First-principles data

PbCrO(BO3) [No. 62] by r2SCAN+U → one-dimensional r.m.s. amplitude of vibration of lead atoms at 298 K 0.084 angstrom, one-dimensional r.m.s. amplitude of vibration of chromium atoms at 298 K 0.064 angstrom, one-dimensional r.m.s. amplitude of vibration of boron atoms at 298 K 0.074 angstrom, one-dimensional r.m.s. amplitude of vibration of oxygen atoms at 298 K 0.084 angstrom